DFT results

r²SCAN shifted to the HSE06 gap run on KGaW₂O₈ [P3̄m1, trigonal] finished: photon energy at which the direct absorption coefficient reaches 1 μm⁻¹ = 6.49 eV, calculated absorption threshold measured from the band-gap energy = 0.19 eV, photon energy at which the direct absorption coefficient reaches 10 μm⁻¹ = 6.57 eV, optical absorption coefficient for vertical transitions at a wavelength of 589 nm = 0.00 per μm, ideal solar cell efficiency for a 0.5 μm thick absorber with direct absorption only = 0.0 %
r²SCAN+U shifted to the HSE06 gap run on RaMnO3 [P63/mmc] finished: photon energy at which the direct absorption coefficient reaches 1 μm⁻¹ = 4.22 eV, calculated absorption threshold measured from the band-gap energy = 0.27 eV, photon energy at which the direct absorption coefficient reaches 10 μm⁻¹ = 4.48 eV, optical absorption coefficient for vertical transitions at a wavelength of 589 nm = 0.00 per μm, ideal solar cell efficiency for a 0.5 μm thick absorber with direct absorption only = 0.0 %
r²SCAN shifted to the HSE06 gap run on Fr₂LiRh₃F₁₂ [R3̄m, rhombohedral] finished: photon energy at which the direct absorption coefficient reaches 1 μm⁻¹ = 3.47 eV, calculated absorption threshold measured from the band-gap energy = 0.07 eV, photon energy at which the direct absorption coefficient reaches 10 μm⁻¹ = 3.70 eV, optical absorption coefficient for vertical transitions at a wavelength of 589 nm = 0.00 per μm, ideal solar cell efficiency for a 0.5 μm thick absorber with direct absorption only = 1.4 %
r²SCAN+rVV10 shifted to the HSE06 gap run on BPBr₆ [Pnma, orthorhombic] finished: photon energy at which the direct absorption coefficient reaches 1 μm⁻¹ = 4.12 eV, calculated absorption threshold measured from the band-gap energy = 0.20 eV, photon energy at which the direct absorption coefficient reaches 10 μm⁻¹ = 4.33 eV, optical absorption coefficient for vertical transitions at a wavelength of 589 nm = 0.00 per μm, ideal solar cell efficiency for a 0.5 μm thick absorber with direct absorption only = 0.0 %
r²SCAN shifted to the HSE06 gap run on KMoO₂(PO₄) [Fddd, orthorhombic] finished: photon energy at which the direct absorption coefficient reaches 1 μm⁻¹ = 4.55 eV, calculated absorption threshold measured from the band-gap energy = 0.17 eV, photon energy at which the direct absorption coefficient reaches 10 μm⁻¹ = 5.04 eV, optical absorption coefficient for vertical transitions at a wavelength of 589 nm = 0.00 per μm, ideal solar cell efficiency for a 0.5 μm thick absorber with direct absorption only = 0.0 %
r²SCAN+U shifted to the HSE06 gap run on RbCeMgBr₆ [P3̄1c, trigonal] finished: photon energy at which the direct absorption coefficient reaches 1 μm⁻¹ = 6.15 eV, calculated absorption threshold measured from the band-gap energy = 1.35 eV, photon energy at which the direct absorption coefficient reaches 10 μm⁻¹ = 7.16 eV, optical absorption coefficient for vertical transitions at a wavelength of 589 nm = 0.00 per μm, ideal solar cell efficiency for a 0.5 μm thick absorber with direct absorption only = 0.0 %
r²SCAN shifted to the HSE06 gap run on CaCuSi₄O₁₀ [P4/ncc, tetragonal] finished: photon energy at which the direct absorption coefficient reaches 1 μm⁻¹ = 5.36 eV, calculated absorption threshold measured from the band-gap energy = 0.67 eV, photon energy at which the direct absorption coefficient reaches 10 μm⁻¹ = 6.38 eV, optical absorption coefficient for vertical transitions at a wavelength of 589 nm = 0.00 per μm, ideal solar cell efficiency for a 0.5 μm thick absorber with direct absorption only = 0.0 %
r²SCAN shifted to the HSE06 gap run on K₂Hf(PO₄)₂ [P3̄, trigonal] finished: photon energy at which the direct absorption coefficient reaches 1 μm⁻¹ = 7.14 eV, calculated absorption threshold measured from the band-gap energy = 0.36 eV, photon energy at which the direct absorption coefficient reaches 10 μm⁻¹ = 7.25 eV, optical absorption coefficient for vertical transitions at a wavelength of 589 nm = 0.00 per μm, ideal solar cell efficiency for a 0.5 μm thick absorber with direct absorption only = 0.0 %
r²SCAN shifted to the HSE06 gap run on Ag₂Ta₄O₁₁ [R3̄c, rhombohedral] finished: photon energy at which the direct absorption coefficient reaches 1 μm⁻¹ = 4.43 eV, calculated absorption threshold measured from the band-gap energy = 0.30 eV, photon energy at which the direct absorption coefficient reaches 10 μm⁻¹ = 4.57 eV, optical absorption coefficient for vertical transitions at a wavelength of 589 nm = 0.00 per μm, ideal solar cell efficiency for a 0.5 μm thick absorber with direct absorption only = 0.0 %
r²SCAN+rVV10 shifted to the HSE06 gap run on Ba₃SnTeS₄ [Cmcm, orthorhombic] finished: photon energy at which the direct absorption coefficient reaches 1 μm⁻¹ = 2.96 eV, calculated absorption threshold measured from the band-gap energy = 0.20 eV, photon energy at which the direct absorption coefficient reaches 10 μm⁻¹ = 3.72 eV, optical absorption coefficient for vertical transitions at a wavelength of 589 nm = 0.00 per μm, ideal solar cell efficiency for a 0.5 μm thick absorber with direct absorption only = 4.7 %
r²SCAN+U shifted to the HSE06 gap run on MgCrO(PO₄) [C2/c, monoclinic] finished: photon energy at which the direct absorption coefficient reaches 1 μm⁻¹ = 4.14 eV, calculated absorption threshold measured from the band-gap energy = 0.13 eV, photon energy at which the direct absorption coefficient reaches 10 μm⁻¹ = 5.86 eV, optical absorption coefficient for vertical transitions at a wavelength of 589 nm = 0.00 per μm, ideal solar cell efficiency for a 0.5 μm thick absorber with direct absorption only = 0.0 %
r²SCAN+rVV10 shifted to the HSE06 gap run on TlBe₂NpCl₈ [R3̄, rhombohedral] finished: photon energy at which the direct absorption coefficient reaches 1 μm⁻¹ = 4.96 eV, calculated absorption threshold measured from the band-gap energy = 1.12 eV, photon energy at which the direct absorption coefficient reaches 10 μm⁻¹ = 5.17 eV, optical absorption coefficient for vertical transitions at a wavelength of 589 nm = 0.00 per μm, ideal solar cell efficiency for a 0.5 μm thick absorber with direct absorption only = 0.0 %
r²SCAN shifted to the HSE06 gap run on Li₂CuP₂O₇ [C2/c, monoclinic] finished: photon energy at which the direct absorption coefficient reaches 1 μm⁻¹ = 4.44 eV, calculated absorption threshold measured from the band-gap energy = 0.04 eV, photon energy at which the direct absorption coefficient reaches 10 μm⁻¹ = 5.22 eV, optical absorption coefficient for vertical transitions at a wavelength of 589 nm = 0.00 per μm, ideal solar cell efficiency for a 0.5 μm thick absorber with direct absorption only = 0.0 %
r²SCAN shifted to the HSE06 gap run on Ba5(PO4)3Cl [P63/m] finished: photon energy at which the direct absorption coefficient reaches 1 μm⁻¹ = 7.23 eV, calculated absorption threshold measured from the band-gap energy = 0.38 eV, photon energy at which the direct absorption coefficient reaches 10 μm⁻¹ = 7.49 eV, optical absorption coefficient for vertical transitions at a wavelength of 589 nm = 0.00 per μm, ideal solar cell efficiency for a 0.5 μm thick absorber with direct absorption only = 0.0 %
r²SCAN+U shifted to the HSE06 gap run on NaCd2MoF8 [Cmmm] finished: photon energy at which the direct absorption coefficient reaches 1 μm⁻¹ = 5.58 eV, calculated absorption threshold measured from the band-gap energy = 2.59 eV, photon energy at which the direct absorption coefficient reaches 10 μm⁻¹ = 6.68 eV, optical absorption coefficient for vertical transitions at a wavelength of 589 nm = 0.00 per μm, ideal solar cell efficiency for a 0.5 μm thick absorber with direct absorption only = 0.2 %
r²SCAN shifted to the HSE06 gap + spin-orbit coupling run on Bi2Mo3O12 [C2/c] finished: photon energy at which the direct absorption coefficient reaches 1 μm⁻¹ = 3.50 eV, calculated absorption threshold measured from the band-gap energy = 0.05 eV, photon energy at which the direct absorption coefficient reaches 10 μm⁻¹ = 3.73 eV, optical absorption coefficient for vertical transitions at a wavelength of 589 nm = 0.00 per μm, ideal solar cell efficiency for a 0.5 μm thick absorber with direct absorption only = 1.2 %
r²SCAN+rVV10 shifted to the HSE06 gap run on NaAuI2 [R-3m] finished: photon energy at which the direct absorption coefficient reaches 1 μm⁻¹ = 4.09 eV, calculated absorption threshold measured from the band-gap energy = 0.61 eV, photon energy at which the direct absorption coefficient reaches 10 μm⁻¹ = 5.04 eV, optical absorption coefficient for vertical transitions at a wavelength of 589 nm = 0.00 per μm, ideal solar cell efficiency for a 0.5 μm thick absorber with direct absorption only = 0.1 %
r²SCAN+rVV10 shifted to the HSE06 gap run on C₄H₈Br₂N₄ [P2₁/c, monoclinic] finished: photon energy at which the direct absorption coefficient reaches 1 μm⁻¹ = 4.90 eV, calculated absorption threshold measured from the band-gap energy = 0.07 eV, photon energy at which the direct absorption coefficient reaches 10 μm⁻¹ = 5.18 eV, optical absorption coefficient for vertical transitions at a wavelength of 589 nm = 0.00 per μm, ideal solar cell efficiency for a 0.5 μm thick absorber with direct absorption only = 0.0 %
r²SCAN shifted to the HSE06 gap run on Rb₂Na₄Be₂O₅ [P4₂/mnm, tetragonal] finished: photon energy at which the direct absorption coefficient reaches 1 μm⁻¹ = 4.62 eV, calculated absorption threshold measured from the band-gap energy = 0.48 eV, photon energy at which the direct absorption coefficient reaches 10 μm⁻¹ = 5.90 eV, optical absorption coefficient for vertical transitions at a wavelength of 589 nm = 0.00 per μm, ideal solar cell efficiency for a 0.5 μm thick absorber with direct absorption only = 0.0 %
r²SCAN shifted to the HSE06 gap + spin-orbit coupling run on K₂Pb(CO₃)₂ [R3̄m, rhombohedral] finished: photon energy at which the direct absorption coefficient reaches 1 μm⁻¹ = 4.54 eV, calculated absorption threshold measured from the band-gap energy = 0.23 eV, photon energy at which the direct absorption coefficient reaches 10 μm⁻¹ = 4.61 eV, optical absorption coefficient for vertical transitions at a wavelength of 589 nm = 0.00 per μm, ideal solar cell efficiency for a 0.5 μm thick absorber with direct absorption only = 0.0 %
r²SCAN+rVV10 shifted to the HSE06 gap run on C₃H₄KN₇O [P2₁, monoclinic] finished: photon energy at which the direct absorption coefficient reaches 1 μm⁻¹ = 5.34 eV, calculated absorption threshold measured from the band-gap energy = 0.08 eV, photon energy at which the direct absorption coefficient reaches 10 μm⁻¹ = 5.34 eV, optical absorption coefficient for vertical transitions at a wavelength of 589 nm = 0.00 per μm, ideal solar cell efficiency for a 0.5 μm thick absorber with direct absorption only = 0.0 %
r²SCAN shifted to the HSE06 gap run on TlSbB₂O₆ [Cc, monoclinic] finished: photon energy at which the direct absorption coefficient reaches 1 μm⁻¹ = 4.72 eV, calculated absorption threshold measured from the band-gap energy = 0.16 eV, photon energy at which the direct absorption coefficient reaches 10 μm⁻¹ = 5.26 eV, optical absorption coefficient for vertical transitions at a wavelength of 589 nm = 0.00 per μm, ideal solar cell efficiency for a 0.5 μm thick absorber with direct absorption only = 0.0 %
r²SCAN+rVV10 shifted to the HSE06 gap run on K2MgCl4 [I4/mmm] finished: photon energy at which the direct absorption coefficient reaches 1 μm⁻¹ = 6.65 eV, calculated absorption threshold measured from the band-gap energy = 0.27 eV, photon energy at which the direct absorption coefficient reaches 10 μm⁻¹ = 7.32 eV, optical absorption coefficient for vertical transitions at a wavelength of 589 nm = 0.00 per μm, ideal solar cell efficiency for a 0.5 μm thick absorber with direct absorption only = 0.0 %
r²SCAN+U shifted to the HSE06 gap run on Na₄LiCoF₈ [Cmmm, orthorhombic] finished: photon energy at which the direct absorption coefficient reaches 1 μm⁻¹ = 4.53 eV, calculated absorption threshold measured from the band-gap energy = 0.42 eV, photon energy at which the direct absorption coefficient reaches 10 μm⁻¹ = 4.60 eV, optical absorption coefficient for vertical transitions at a wavelength of 589 nm = 0.00 per μm, ideal solar cell efficiency for a 0.5 μm thick absorber with direct absorption only = 0.0 %
r²SCAN shifted to the HSE06 gap run on FrAg(NO₃)₂ [C2/m, monoclinic] finished: photon energy at which the direct absorption coefficient reaches 1 μm⁻¹ = 4.66 eV, calculated absorption threshold measured from the band-gap energy = 0.12 eV, photon energy at which the direct absorption coefficient reaches 10 μm⁻¹ = 4.79 eV, optical absorption coefficient for vertical transitions at a wavelength of 589 nm = 0.00 per μm, ideal solar cell efficiency for a 0.5 μm thick absorber with direct absorption only = 0.0 %
r²SCAN shifted to the HSE06 gap run on NaClO₄ [Pnma, orthorhombic] finished: photon energy at which the direct absorption coefficient reaches 1 μm⁻¹ = 8.74 eV, calculated absorption threshold measured from the band-gap energy = 1.05 eV, photon energy at which the direct absorption coefficient reaches 10 μm⁻¹ = 9.11 eV, optical absorption coefficient for vertical transitions at a wavelength of 589 nm = 0.00 per μm, ideal solar cell efficiency for a 0.5 μm thick absorber with direct absorption only = 0.0 %
r²SCAN shifted to the HSE06 gap run on KBaSiO3(OH) [P21] finished: photon energy at which the direct absorption coefficient reaches 1 μm⁻¹ = 6.51 eV, calculated absorption threshold measured from the band-gap energy = 0.82 eV, photon energy at which the direct absorption coefficient reaches 10 μm⁻¹ = 7.21 eV, optical absorption coefficient for vertical transitions at a wavelength of 589 nm = 0.00 per μm, ideal solar cell efficiency for a 0.5 μm thick absorber with direct absorption only = 0.0 %
r²SCAN+U+rVV10 shifted to the HSE06 gap run on SrPbMnCl₆ [P3̄1c, trigonal] finished: photon energy at which the direct absorption coefficient reaches 1 μm⁻¹ = 4.75 eV, calculated absorption threshold measured from the band-gap energy = 0.08 eV, photon energy at which the direct absorption coefficient reaches 10 μm⁻¹ = 4.94 eV, optical absorption coefficient for vertical transitions at a wavelength of 589 nm = 0.00 per μm, ideal solar cell efficiency for a 0.5 μm thick absorber with direct absorption only = 0.0 %
r²SCAN shifted to the HSE06 gap run on ThPa₂O₇ [R3̄m, rhombohedral] finished: photon energy at which the direct absorption coefficient reaches 1 μm⁻¹ = 4.69 eV, calculated absorption threshold measured from the band-gap energy = 0.08 eV, photon energy at which the direct absorption coefficient reaches 10 μm⁻¹ = 4.72 eV, optical absorption coefficient for vertical transitions at a wavelength of 589 nm = 0.00 per μm, ideal solar cell efficiency for a 0.5 μm thick absorber with direct absorption only = 0.0 %
r²SCAN shifted to the HSE06 gap run on TiSnF₆ [C2/m, monoclinic] finished: photon energy at which the direct absorption coefficient reaches 1 μm⁻¹ = 3.87 eV, calculated absorption threshold measured from the band-gap energy = 0.07 eV, photon energy at which the direct absorption coefficient reaches 10 μm⁻¹ = 4.04 eV, optical absorption coefficient for vertical transitions at a wavelength of 589 nm = 0.00 per μm, ideal solar cell efficiency for a 0.5 μm thick absorber with direct absorption only = 0.1 %
r²SCAN+rVV10 shifted to the HSE06 gap run on C₄H₁₂CaO₁₀ [P1̄, triclinic] finished: photon energy at which the direct absorption coefficient reaches 1 μm⁻¹ = 6.34 eV, calculated absorption threshold measured from the band-gap energy = 0.20 eV, photon energy at which the direct absorption coefficient reaches 10 μm⁻¹ = 6.39 eV, optical absorption coefficient for vertical transitions at a wavelength of 589 nm = 0.00 per μm, ideal solar cell efficiency for a 0.5 μm thick absorber with direct absorption only = 0.0 %
r²SCAN shifted to the HSE06 gap run on TlV2SbO8 [Pnma] finished: photon energy at which the direct absorption coefficient reaches 1 μm⁻¹ = 4.15 eV, calculated absorption threshold measured from the band-gap energy = 0.00 eV, photon energy at which the direct absorption coefficient reaches 10 μm⁻¹ = 4.67 eV, optical absorption coefficient for vertical transitions at a wavelength of 589 nm = 0.00 per μm, ideal solar cell efficiency for a 0.5 μm thick absorber with direct absorption only = 0.0 %